{"formula": "In3Se2", "sg": "R-3m", "xc": "r2SCAN meta-GGA", "root mean square Fermi velocity [10⁵ m/s]": 5.38, "a-axis plasma frequency [eV]": 3.06, "plasma frequency along the b axis [eV]": 3.06, "ωp (E ∥ c) [eV]": 2.27}
{"formula": "LaAl5", "sg": "P6/mmm, No. 191", "xc": "r2SCAN meta-GGA", "root mean square Fermi velocity [10⁵ m/s]": 7.34, "a-axis plasma frequency [eV]": 5.67, "plasma frequency along the b axis [eV]": 5.67, "ωp (E ∥ c) [eV]": 6.28}
{"formula": "Ta3ReC2", "sg": "P4mm, No. 99", "xc": "r2SCAN meta-GGA", "root mean square Fermi velocity [10⁵ m/s]": 4.96, "a-axis plasma frequency [eV]": 5.29, "plasma frequency along the b axis [eV]": 5.29, "ωp (E ∥ c) [eV]": 5.33}
{"formula": "Sc2HfSe4", "sg": "Cmmm, No. 65", "xc": "r2SCAN meta-GGA", "root mean square Fermi velocity [10⁵ m/s]": 5.21, "a-axis plasma frequency [eV]": 3.48, "plasma frequency along the b axis [eV]": 3.79, "ωp (E ∥ c) [eV]": 4.26}